## amorphous In45Al28Ga27 oxide
r2SCAN+rVV10 results
remark: a learned potential made the glass
density: 5.434 g/cc
Young's modulus (Y): 118.443 GPa
mean cationic coordination number ⟨CN⟩: 4.938
mean bond distance: 1.991 Å
E_form: -2.233 eV atom⁻¹

## Hg3BeTe4 (P-43m)
r²SCAN results
density: 7.29 g/cc
formation energy ΔE_cp relative to the most competing phases: 32 meV/atom